Computed values

Task: estimate the r2SCAN and r2SCAN+rVV10 result for SbP5 (Cm).
Answer: electronic dielectric constant 12.1, ionic contribution to the dielectric constant 0.55, RI 3.47, birefringence magnitude 0.501, sub-gap reflectivity R 0.306 and electronic polarizability α_e 26.2 Å³ per formula unit

Task: estimate the r²SCAN result for MgZr₃Ir₄ (R3̄m).
Answer: N(E_F) 0.76 per eV per atom

Q: What does HSE06 with spin–orbit coupling give for conduction electrons in CdSnSbAs (Cc)?
A: The Seebeck coefficient at 900 K and a carrier concentration of 1e+18 cm⁻³ is -96 μV/K and the Seebeck coefficient at 900 K and a carrier concentration of 1e+19 cm⁻³ is -100 μV/K.

Q: What does r2SCAN+rVV10 with HSE06 band edges give for R3̄m KLaO₂(101̄4) grown on P2₁/m HfSe₃(001)?
A: The valence band offset of KLaO₂ with respect to HfSe₃ is 0.15 eV and the conduction band offset of KLaO₂ with respect to HfSe₃ is 4.45 eV.

Q: What does r²SCAN give for LaGdO₃ (Pnma)?
A: The magnitude of e²qQ/h at the Gd site is 279 MHz and the highest ν_NQR(Gd) is 148 MHz.

Q: What does HSE06 give for Ge on Zr's site in HfZrO4 (Cmmm)?
A: The (2+/+) defect level above the top of the valence band is 0.30 eV, the (2+/+) defect level below the bottom of the conduction band is 5.00 eV, the (+/0) defect level above the top of the valence band is 0.50 eV, the donor ionization energy (+/0) is 4.81 eV, the (0/2−) defect level above the top of the valence band is 3.84 eV and the (0/2−) defect level below the bottom of the conduction band is 1.46 eV.

Q: What does PBEsol give for Sr₂Ir (I4/mcm)?
A: The volume is 29 Å3/atom.

Task: estimate the r²SCAN result for NaLiPaS3 (P21/m).
Answer: energy above the convex hull 30 meV per atom, cohesive energy 4.69 eV/atom, density ρ 4.37 g/cc and formation energy per atom including spin-orbit coupling -1.707 eV/atom

Task: estimate the r²SCAN result for Y4CPSe2 (P2/m).
Answer: dip position in the reflection spectrum 420 nm and reflectance at the dip 25 %

Q: What does PET-MAD-S 1.6 (machine-learned potential) give for Cd₂Zn₄SSe₅ (Cm)?
A: The compression modulus is 58 GPa.

Task: estimate the r2SCAN with HSE06 band edges result for a lanthanum-for-calcium substitution in ekanite (Ca₂ThSi₈O₂₀) (remark: further charges may be stable).
Answer: unpaired electron count at charge +1 0.00 and unpaired electron count at charge 0 1

Task: estimate the r2SCAN+rVV10 result for CrTeSe (C2/m).
Answer: unscreened plasma frequency 3.34 eV, rms band velocity at the Fermi level 4.57 ×10⁵ m/s, product of electrical resistivity ρ and carrier mean free path λ 21.8 ×10⁻¹⁶ Ω m², lowest Drude plasma frequency 2.65 eV, largest principal plasma frequency 4.09 eV and resistivity × MFP along the best axis 14.5 ×10⁻¹⁶ Ω m²

Q: What does r2SCAN+rVV10 give for CsCl-type InTe?
A: The reflectivity at 450 nm is 57 %, the reflectivity at 550 nm is 27 %, the reflectivity at 633 nm is 46 % and the reflectivity at 650 nm is 48 %.

Task: estimate the r2SCAN with HSE06 band edges result for a cerium-for-calcium substitution in SrCa₃Hf₄O₁₂ (Pm) (1b (0.98, 0.5, 0.91)).
Answer: emission bandwidth at 300 K for electron capture by a center of charge +2 0.63 eV

Q: What does HSE06 give for NiScON (P4/mmm)?
A: The calculated band gap is 2.1 eV.

Q: What does PBEsol give for SrCuBiTe₃ (P2₁/m) (remark: doubtful)?
A: The hole effective mass m_h* harmonically averaged over directions is 0.700 m₀.